DFT results

Q: What does r2SCAN meta-GGA give for TiW2N3 (P-62c)?
A: The volume of the conventional unit cell (12 atoms) is 118.7 Å³.

Task: estimate the r2SCAN meta-GGA result for Hf3AsS3 (P63/m, no. 176).
Answer: unit cell volume (14 atoms) 322.4 Å³

Q: What does r2SCAN meta-GGA give for Mg5Zn (P-6m2, no. 187)?
A: The unit cell volume (6 atoms) is 126.5 Å³.

Task: estimate the DFT (PBE) result for C15 GdRh2.
Answer: unit cell volume 434.4 Å³ and number of formula units Z 8

Task: estimate the r2SCAN meta-GGA result for CaIn2Sb (C2/m, no. 12).
Answer: unit-cell volume (8 atoms) 216.0 Å³ and volume per atom 27.00 Å³

Task: estimate the r2SCAN meta-GGA result for CuMgF5 (C2/c, no. 15).
Answer: cell volume V 324.2 Å³ and number of atoms in the cell 28

Task: estimate the BEEF-vdW result for Ca3Ta2O3S4 (P63, no. 173).
Answer: unit cell volume 462.5 Å³, number of atoms in the cell 24 and volume per atom 19.27 Å³

Task: estimate the r2SCAN meta-GGA result for ZnBe2Se3 (P3m1, no. 156).
Answer: unit cell volume (Z = 1) 114.2 Å³

Task: estimate the SCAN+rVV10 result for YAl2N3 (Imm2, no. 44).
Answer: unit cell volume (Z = 2) 149.3 Å³

Q: What does DFT (PBEsol) give for GaInSSe (R3m, no. 160)?
A: The conventional cell volume (hexagonal axes) is 255.1 Å³ and the number of atoms in the cell is 12.

Task: estimate the r2SCAN meta-GGA result for BaPtCu (P-6m2, no. 187).
Answer: unit cell volume 74.09 Å³ and number of formula units Z 1

Task: estimate the DFT (PBEsol) result for TaNbSbO7F (Amm2, no. 38).
Answer: unit cell volume (22 atoms) 263.8 Å³

Task: estimate the r²SCAN+rVV10+SOC result for Al4Pt2GaSi (P-6m2, no. 187).
Answer: unit cell volume (Z = 1) 126.4 Å³

Q: What does DFT (PBE) give for GeSn4S5 (I4/mmm, no. 139)?
A: The unit cell volume is 493.3 Å³ and the number of atoms in the cell is 20.

Q: What does r²SCAN+SOC give for Au4SiP (R-3m, no. 166)?
A: The volume of the unit cell (hexagonal axes, Z = 3) is 325.6 Å³.

Q: What does DFT (PBEsol) give for Ti6CN5 (C2/m, no. 12)?
A: The unit cell volume is 225.4 Å³ and the number of formula units Z is 2.

Task: estimate the r2SCAN meta-GGA result for Ac6OsO12 (R-3, no. 148).
Answer: unit cell volume (hexagonal axes) 1004 Å³, number of atoms in the cell 57 and volume per atom 17.61 Å³

Q: What does HISS give for NbZrW2C4 (P2/m)?
A: The unit cell volume is 86.69 Å³ and the number of atoms in the cell is 8.

Task: estimate the DFT (PBE) result for Ta2S5 (C2/m, no. 12).
Answer: volume of the conventional unit cell 435.7 Å³, number of atoms in the cell 14 and volume per atom 31.12 Å³

Task: estimate the DFT (PBE) result for MoGeSi (P21/m, no. 11).
Answer: unit cell volume (12 atoms) 181.8 Å³

Q: What does OFR2 give for BaSc2HfO6 (R3, no. 146)?
A: The unit-cell volume (hexagonal axes, 30 atoms) is 394.8 Å³.

Task: estimate the WC result for Pb6S2SeTe3 (C2/m).
Answer: cell volume V 713.7 Å³, number of atoms in the cell 24 and volume per atom 29.74 Å³

Q: What does PET-OMat-S (machine-learned potential) give for Ru4NiAl5 (C2/m, no. 12)?
A: The cell volume V (20 atoms) is 265.1 Å³.

Task: estimate the DFT (PBE) result for Nd2Cr15Ga2 (R-3m).
Answer: cell volume V (hexagonal axes) 808.8 Å³, number of atoms in the cell 57 and volume per atom 14.19 Å³